Computed values

* YBi2O4Br [P4/mmm]: HSE calculated band gap 2.29 eV
* C5H14N2O7Se2V [P21]: r2SCAN+rVV10 calculated band gap 2.16 eV
* Al4Se4TeS [Pmm2], -1.5% biaxial strain in the (100) plane: GW (G0W0 from r2SCAN) calculated band gap 3.81 eV
* C8H5ClN2O6 [P-1]: HSE calculated band gap 3.87 eV
* C6H4N2O7 [P21]: HSE calculated band gap 3.09 eV
* Fe2Pt2PdNi (010) [Cm], 3.8 Å thin film: HSE12 calculated band gap 0.00 eV
* Rb2ZrClBr5 [I4mm]: LAK calculated band gap 3.27 eV
* Th3Os2Ga2 [Immm]: HSE calculated band gap 0.00 eV
* MgNaAgSnS4 [I-4]: HSE calculated band gap 2.58 eV
* Cd6SnS3Se4 [Cm], biaxially strained by -1% in the (001) plane: GGA-PBEsol calculated band gap 0.00 eV
* InSb2Se (100) [P-1], 8.0 Å thin film: HSE calculated band gap 0.83 eV
* Nb3Mo3AgAl [R3]: HSE calculated band gap 0.00 eV
* NdTeSe [P4/nmm]: HSE (remark: 4f levels left out) calculated band gap 0.00 eV
* Al3PSb2 [P3m1], at 1.5 GPa: LDA+SOC (remark: doubtful: the gap is so narrow that the bands may be crossed or inverted) calculated band gap 0.07 eV
* Bi2WO6 [Aea2], -0.75% uniaxial strain along [010]: HSE calculated band gap 3.29 eV
* InScPt2Ga2 [P-3m1], at 5 GPa: GGA-PBEsol calculated band gap 0.00 eV
* HfV2C [Cmmm]: r²SCAN calculated band gap 0.00 eV
* GdFe(CN)6·4H2O [Cmcm]: HSE calculated band gap 2.78 eV
* MgCd2ZnTe4 [I-4]: HSEsol calculated band gap 2.07 eV
* K2Zn2O3 [C2/m]: HSE calculated band gap 3.10 eV
* YPtP [P63/mmc]: HSE calculated band gap 0.00 eV
* FrNaCdSe2 [I-4m2]: r2SCAN+rVV10 calculated band gap 1.67 eV
* TlCoInF6 [C2/m]: HSE calculated band gap 3.87 eV
* HfTiS2Se2 [P-3m1]: r2SCAN+D3(BJ) calculated band gap 0.00 eV
* Rb2CaBe2S4 [C2/m]: HSE calculated band gap 3.94 eV
* Hf4PtAg [P4/mmm]: r²SCAN calculated band gap 0.00 eV
* defect chalcopyrite mercury gallium sulfide: HSE calculated band gap 2.66 eV; vs observed: band gap = 2.84 eV (defect chalcopyrite, 298 K)
* C4Te6 [P21/c]: MGGAC calculated band gap 0.74 eV
* Mn2TiSn [P4/mmm]: r²SCAN calculated band gap 0.00 eV
* K3BiZn2O6 [C2/m]: HSE calculated band gap 2.90 eV
* Pb2Cu(OH)4Cl2 [P4mm]: r2SCAN+rVV10 calculated band gap 1.58 eV
* Y2Ir6Al [C2/m]: SG4 calculated band gap 0.00 eV